Calculated properties

compound  space group  expt.  method  refractive index anisotropy (Δn)  refractive index (RI)
PbO  P4/nmm  size of the birefringence = 0.13 (litharge, at 671 nm, ordinary minus extraordinary index, Li light), refractive index = 2.665 (litharge)  HSE06, of the electrons alone, at long wavelengths  0.071  2.210
tetragonal ordered Cs<sub>2.5</sub>K<sub>0.5</sub>As  P4/mmm  -  r2SCAN, of the electrons alone, at long wavelengths  0.057  2.599
rhombohedral KIn(CO<sub>3</sub>)<sub>2</sub>  R-3  -  HSE06, of the electrons alone, at long wavelengths  0.205  1.583
hexagonal BaI<sub>2</sub>  -  -  r2SCAN, of the electrons alone  0.031  2.034
KTlO  C2/m  -  r2SCAN, of the electrons alone, at long wavelengths  0.250  2.167
hexagonal LiY<sub>3</sub>SiSe<sub>7</sub>  P6<sub>3</sub>  -  r2SCAN, of the electrons alone, at long wavelengths  0.038  2.758
orthorhombic SrMgHF<sub>3</sub>  Cmc2<sub>1</sub>  -  HSE06, of the electrons alone, at long wavelengths  0.034  1.510
rhombohedral Na<sub>4</sub>CdAs<sub>2</sub>  R-3m  -  r2SCAN, of the electrons alone, at long wavelengths  0.528  2.419
monoclinic BiThO<sub>3</sub>(IO<sub>3</sub>)  Pc  -  r2SCAN, of the electrons alone, at long wavelengths  0.134  2.206
PdSeO3  C2/m  -  r2SCAN, of the electrons alone  0.483  2.244
HgSn2Br6  C2/m  -  r2SCAN, of the electrons alone  0.247  2.400
NaAlGeO4  P63  -  r2SCAN, of the electrons alone, at long wavelengths  0.001  1.614